We ran r²SCAN on MnFe4Pd15 [P4/mmm] and found that its E above hull is 1 meV atom⁻¹, its cohesive energy per atom is 4.37 eV atom⁻¹, its D(E_F) is 0.53 per eV per atom, its bare Sommerfeld coefficient is 25.0 mJ/(mol K²) and its density is 10.76 g/cm3.

When Rh2SbZr [P6_3/mmc, hexagonal] is calculated with r²SCAN, the E above hull is 112 meV atom⁻¹, the cohesive energy per atom is 5.60 eV atom⁻¹, the D(E_F) is 0.55 per eV per atom, the bare Sommerfeld coefficient is 5.16 mJ/(mol K²), the density is 9.74 g/cm3 and the formation energy E_f calculated with spin–orbit coupling (SOC) is -0.820 eV atom⁻¹.

When AlGaPt2Y [I-4m2, tetragonal] is calculated with r²SCAN, the E above hull is 60 meV atom⁻¹, the cohesive energy per atom is 5.49 eV atom⁻¹, the D(E_F) is 0.51 per eV per atom, the bare Sommerfeld coefficient is 6.00 mJ/(mol K²), the density is 10.34 g/cm3 and the formation energy E_f calculated with spin–orbit coupling (SOC) is -1.091 eV atom⁻¹.

When CCr2Ge2Y2 [C2/m, monoclinic] is calculated with r²SCAN, the E above hull is 0.0 meV atom⁻¹, the cohesive energy per atom is 4.97 eV atom⁻¹, the D(E_F) is 0.30 per eV per atom, the bare Sommerfeld coefficient is 4.90 mJ/(mol K²) and the density is 6.00 g/cm3.

We ran r²SCAN on HfPd6Ti5 [Cmmm, orthorhombic] and found that its E above hull is 62 meV atom⁻¹, its cohesive energy per atom is 5.08 eV atom⁻¹, its D(E_F) is 0.81 per eV per atom, its bare Sommerfeld coefficient is 23.0 mJ/(mol K²), its density is 9.22 g/cm3 and its formation energy E_f calculated with spin–orbit coupling (SOC) is -0.551 eV atom⁻¹.

We ran r²SCAN on Fe5Mo [F-43m, cubic] and found that its E above hull is 173 meV atom⁻¹, its cohesive energy per atom is 4.65 eV atom⁻¹, its D(E_F) is 1.08 per eV per atom, its bare Sommerfeld coefficient is 15.24 mJ/(mol K²) and its density is 8.31 g/cm3.

We ran r²SCAN+rVV10 on Co2Se [Cmcm] and found that its E above hull is 134 meV atom⁻¹, its cohesive energy per atom is 4.30 eV atom⁻¹, its D(E_F) is 0.75 per eV per atom, its bare Sommerfeld coefficient is 5.31 mJ/(mol K²) and its density is 6.97 g/cm3.

We ran r²SCAN on Mg7Rh [R-3m, rhombohedral] and found that its E above hull is 90 meV atom⁻¹, its cohesive energy per atom is 2.29 eV atom⁻¹, its D(E_F) is 0.37 per eV per atom, its bare Sommerfeld coefficient is 6.96 mJ/(mol K²) and its density is 2.90 g/cm3.

When Ba8Ga2In [C2/m, monoclinic] is calculated with r²SCAN, the E above hull is 10 meV atom⁻¹, the cohesive energy per atom is 2.52 eV atom⁻¹, the D(E_F) is 0.52 per eV per atom, the bare Sommerfeld coefficient is 13.4 mJ/(mol K²) and the density is 4.57 g/cm3.

When Ga2PtRhTi2 [P-6m2, hexagonal] is calculated with r²SCAN, the E above hull is 27 meV atom⁻¹, the cohesive energy per atom is 5.19 eV atom⁻¹, the D(E_F) is 0.62 per eV per atom, the bare Sommerfeld coefficient is 8.76 mJ/(mol K²), the density is 9.86 g/cm3 and the formation energy E_f calculated with spin–orbit coupling (SOC) is -0.828 eV atom⁻¹.

When La4Ga2O [I4/mmm] is calculated with r²SCAN, the E above hull is 71 meV atom⁻¹, the cohesive energy per atom is 4.69 eV atom⁻¹, the D(E_F) is 0.58 per eV per atom, the bare Sommerfeld coefficient is 9.66 mJ/(mol K²) and the density is 6.06 g/cm3.

We ran r²SCAN on RuSi2Ti2 [P4/mbm, tetragonal] and found that its E above hull is 45 meV atom⁻¹, its cohesive energy per atom is 5.83 eV atom⁻¹, its D(E_F) is 0.50 per eV per atom, its bare Sommerfeld coefficient is 5.95 mJ/(mol K²) and its density is 5.79 g/cm3.

When BaLaI4 [C2/c] is calculated with r²SCAN+rVV10, the E above hull is 0.0 meV atom⁻¹, the cohesive energy per atom is 3.92 eV atom⁻¹, the D(E_F) is 0.016 per eV per atom, the bare Sommerfeld coefficient is 0.24 mJ/(mol K²), the density is 5.31 g/cm3 and the formation energy E_f calculated with spin–orbit coupling (SOC) is -1.859 eV atom⁻¹.

Measurements on In3La (AuCu3 type, Pm-3m) find a Sommerfeld coefficient of 6.28 mJ/(mol K²). We ran r²SCAN on In3La [P6_3/mmc, hexagonal] and found that its E above hull is 0.0 meV atom⁻¹, its cohesive energy per atom is 3.38 eV atom⁻¹, its D(E_F) is 0.35 per eV per atom, its bare Sommerfeld coefficient is 3.32 mJ/(mol K²) and its density is 7.44 g/cm3.

We ran r²SCAN on ClCu6NdO8 [Fm-3m, cubic] and found that its E above hull is 27 meV atom⁻¹, its D(E_F) is 0.11 per eV per atom, its bare Sommerfeld coefficient is 4.3 mJ/(mol K²), its density is 5.73 g/cm3 and its total magnetic moment without the 4f contribution is 2 μB per formula unit.

When AgBaGe [Imm2, orthorhombic] is calculated with r²SCAN, the E above hull is 33 meV atom⁻¹, the cohesive energy per atom is 3.41 eV atom⁻¹, the D(E_F) is 0.17 per eV per atom, the bare Sommerfeld coefficient is 1.20 mJ/(mol K²) and the density is 6.64 g/cm3.